Calculated properties

At the r2SCAN+SOC level, Ni3Ir intermetallic (No. 221) shows a spin magnetisation of 0.82 T.